hexagonal Y₄As₃Te (P6₃/mmc, No. 194), neutral As-site vacancy (V_As) (site 2 of 2), 48-atom cell, chemical potentials of the pure elements by DFT-HSE06 (remark: doubtful: it includes the strain energy of another functional's geometry) -> formation energy 4.36 eV
ordered inverse spinel Zn₂TiO₄, neutral Ti-site vacancy (V_Ti), Ti-rich chemical potentials by DFT-r2SCAN -> formation energy 13.73 eV
rhombohedral Hf₂MoFe₃ (R-3m, No. 166), neutral Fe on the Hf site (Fe_Hf), 24-atom cell, chemical potentials of the pure elements by DFT-PBEsol (remark: not the ground state) -> formation energy 1.54 eV
monoclinic Sc₆Te₃SeS₂ (C2/m, No. 12), neutral Sc on the Te site (Sc_Te) (site 2 of 2), 36-atom cell, chemical potentials of the pure elements by DFT-r2SCAN -> formation energy 4.97 eV
Y7Pt3 (P63mc), neutral Pt vacancy, Pt-rich by DFT-r2SCAN -> formation energy 3.32 eV
hexagonal ErHfN₂ (P6₃/mmc, No. 194), neutral N-site vacancy (V_N), N-rich chemical potentials by DFT-r2SCAN -> formation energy 4.00 eV
tetragonal K₂NaCdF₆ (I4/m, No. 87), neutral interstitial H (Hᵢ), 30-atom cell, chemical potentials of the pure elements by OFR2 (remark: doubtful: it includes the strain energy of another functional's geometry) -> formation energy -3.12 eV
monoclinic Y₄SiSbTe₂ (P2/m, No. 10), neutral Si on the Te site (Si_Te) (site 1 of 2), 32-atom cell, chemical potentials of the pure elements by DFT-PBEsol -> formation energy 1.53 eV
tetragonal AgMg₂GaS₄ (I-42m, No. 121), neutral Ga-site vacancy (V_Ga), Ga-rich chemical potentials by DFT-r2SCAN -> formation energy 5.39 eV
monoclinic ZrSnS₃Se (C2/m, No. 12), neutral S on the Sn site (S_Sn) (next to 6 S), 24-atom cell, chemical potentials of the pure elements by WC (remark: doubtful: it includes the strain energy of another functional's geometry) -> formation energy 2.53 eV
InAl7PAs7 (Cm), neutral As vacancy (site 4 of 5), 32-atom cell, from the pure elements by DFT-PBEsol -> formation energy 3.76 eV
orthorhombic Y₃As₂Se (Immm, No. 71), neutral Se-site vacancy (V_Se), Se-rich chemical potentials by DFT-r2SCAN -> formation energy 4.76 eV
tetragonal VIr₈ (I4/mmm, No. 139), neutral Ir-site vacancy (v_Ir) (next to 10 Ir and 2 V), V-rich environment, 27 atoms per supercell by rev-vdW-DF2 (remark: doubtful: it includes the strain energy of another functional's geometry) -> formation energy 2.37 eV
rhombohedral Mo₈Ga₄₀Ge (R-3, No. 148), neutral interstitial B (Bᵢ), 49-atom cell, chemical potentials of the pure elements by DFT (LDA) (remark: doubtful: it includes the strain energy of another functional's geometry) -> formation energy 0.88 eV
ceria (CeO₂), neutral Ce interstitial (Ceᵢ), O-rich environment, 24 atoms per supercell by SevenNet-l3i5 (machine-learned potential) -> formation energy 10.81 eV
CuPt-ordered InAs₀.₅P₀.₅, neutral As-site vacancy (V_As), As-rich chemical potentials by r2SCAN+rVV10 -> formation energy 2.67 eV